Formula & Space group & Method & Result \\
\hline
Ti4P3 & I-43d & r2SCAN & conventional cell volume (Z = 4) 407.1 Å³; volume per atom 14.54 Å³ \\
BaAu2O4 & I41/a & r²SCANh & conventional cell volume 426.7 Å³; number of formula units Z 4 \\